Q: What does G0W0+BSE give for Ge2O3H2 [R-3]?
A: The binding energy E_bind of the lowest momentum-direct exciton is 1.656 eV, the lowest optically allowed excitonic transition energy is 5.907 eV, the strong-absorption edge at α = 10 × 10⁴ cm⁻¹ is 5.729 eV, the reflectance R at λ = 589 nm is 6.304 % and the refractive index at 589 nm is 1.671.

Task: estimate the r2SCAN meta-GGA result for Li2Ti3S6 [C2/m].
Answer: calculated VBM–CBM gap 0.00 eV

Task: estimate the r2SCAN+rVV10 result for Rb3MnSc2Se6 [C2/m].
Answer: unsigned quadrupole coupling constant (QCC) of Sc 10.2 MHz and position of the highest-frequency peak in the scandium NQR spectrum 2.18 MHz

Q: What does r2SCAN meta-GGA give for CaFeOTe [P2_1/m] (+2% biaxial strain in the (001) plane)?
A: The total magnetic moment per atom is 0.00 μB/atom.

Q: What does GGA-PBEsol give for the (010) surface of PtNiGe2 [P21/m] (7.2 Å film)?
A: The specific surface energy is 1.55 J/m².

Task: estimate the r2SCAN+rVV10 result for Cs2CeAcSe4 [P2/m].
Answer: absolute local spin moment on Ce including SOC 1.01 Bohr magnetons

Task: estimate the r2SCAN meta-GGA result for Sr3Al2MoO9 [P-3m1].
Answer: EFG Vzz (Al) 0.63 ×10²¹ V/m², asymmetry parameter of the electric field gradient at Al 0.00, unsigned quadrupole coupling constant (QCC) of Al 2.23 MHz, position of the highest-frequency peak in the aluminum NQR spectrum 0.668 MHz, EFG Vzz (Mo) 0.38 ×10²¹ V/m² and asymmetry parameter of the electric field gradient at Mo 0.00

Q: What does r2SCAN+rVV10 give for I4/mmm Tb2O2Te(103) on Pnnm FeSe2(010)?
A: The interface separation energy is 0.590 J/m², the smallest cross-interface atomic separation is 2.79 angstrom and the potential step due to the interface dipole is -0.823 eV.

Task: estimate the r2SCAN+U+rVV10 result for C12H18MnO14S2 [P-1].
Answer: total magnetic moment per atom 0.11 μB/atom

Task: estimate the HSE06 with spin–orbit coupling result for negative charge carriers (e⁻) in In2P2O7 [P2_1/c].
Answer: thermopower S with 1e+18 carriers/cm³ at 600 K -651 μV K⁻¹, thermopower S with 1e+19 carriers/cm³ at 600 K -453 μV K⁻¹, thermopower S with 1e+20 carriers/cm³ at 600 K -259 μV K⁻¹ and thermopower S with 1e+21 carriers/cm³ at 600 K -88 μV K⁻¹

Q: What does r2SCAN meta-GGA give for La3N2Se [P-3m1]?
A: The N(EF) is 0.23 per eV per atom.

Task: estimate the r2SCAN meta-GGA result for SrAu2P4 [Fddd] (at 300 K).
Answer: v_median of heat carriers along the axis of smallest κ 1.3 km s⁻¹ and median τph (heat carriers, lowest-κ direction) 22 ps

Q: What does r2SCAN+rVV10 give for a (100) slab of Bi4As3S [Pm] (terminated by 2 As over 2 Bi)?
A: The work function is 5.35 eV.

Q: What does r2SCAN+SOC give for LuIrAl [P-62m] (-1.2% biaxial strain in the (0001) plane)?
A: The calculated VBM–CBM gap is 0.00 eV.

Task: estimate the r2SCAN meta-GGA result for Co8NiSi4B2 [I-42m].
Answer: local magnetic moment on Co 0.92 Bohr magnetons, local magnetic moment on Ni 0.18 Bohr magnetons, local magnetic moment on Si -0.04 Bohr magnetons and local magnetic moment on B -0.04 Bohr magnetons

Task: estimate the r2SCAN+U+rVV10 result for CsTlFe2Cl6 [C2/c].
Answer: Cs 5p orbital occupancy per atom 6.0, cesium 5p band centre (filled states only, valence band top at zero) -7.40 eV, Tl 6s orbital occupancy per atom 1.9, thallium 6s band centre (filled states only, valence band top at zero) -3.42 eV, Tl 6p orbital occupancy per atom 0.8 and Fe 3d orbital occupancy per atom 6.2

Q: What does r2SCAN meta-GGA give for LaAuZn2Ga [Imm2]?
A: The unscreened free-carrier plasma energy ħω_p is 5.13 eV, the lowest of the three principal unscreened plasma energies is 5.02 eV, the position of the lowest plasmon resonance is 12.30 eV, the −ε′/ε″ (633 nm) is 0.25, the solar-weighted absorptance of an optically thick sample is 37 % and the luminous transmittance of a 10 nm thick film is 29 %.

Q: What does r2SCAN+rVV10 give for Ti3TaTe8 [R-3m]?
A: The E_exf is 20.8 meV/Å^2, the energy per atom required to isolate a layer from the bulk is 84 meV/atom, the E_exf (lower-energy stacking) is 23.1 meV/Å^2, the N(EF) of the monolayer is 0.46 per eV per atom and the work function of the layer is 4.81 eV.

Task: estimate the r2SCAN+rVV10 result for Si5H8Cl4 [I-4].
Answer: dNN(Si–H) 1.48 angstrom, dNN(Si–Cl) 2.09 angstrom and distance between nearest silicon atoms 2.35 angstrom

Task: estimate the r2SCAN+rVV10 result for CsCuZrBr6 [C2].
Answer: Cs 5p orbital occupancy per atom 6.0, cesium 5p band centre (filled states only, valence band top at zero) -7.89 eV, Cu 3d orbital occupancy per atom 9.8, copper 3d band centre (filled states only, valence band top at zero) -0.90 eV, Zr 4d orbital occupancy per atom 2.5 and Br 4p orbital occupancy per atom 5.4

Q: What does r2SCAN meta-GGA give for CaAg4Zn2 [I4/mmm]?
A: The plasma energy ħω_p along a is 5.9 eV and the plasma frequency ωp along c is 6.4 eV.

Q: What does r2SCAN meta-GGA give for LaRuGe [P4/nmm]?
A: The ρ (I ∥ a) at 300 K is 79 micro-ohm cm and the resistivity parallel to c at 300 K is 54 micro-ohm cm.

Experimentally, FeTiO3 (ilmenite, R-3) has a bulk modulus of 177 GPa (single crystal, isothermal, K' assumed 4, diamond anvil cell XRD).
Q: What does r2SCAN+U give for FeTiO3 [P1]?
A: The K0 is 185 GPa.

Q: What does Meep, on r2SCAN with the gap of HSE06 give for FeNbO4 [C2/m]?
A: The polarization contrast ratio of the wire grid at a wavelength of 365 nm is 0.2 dB and the transmittance of the wire-grid polarizer at 365 nm is 96 %.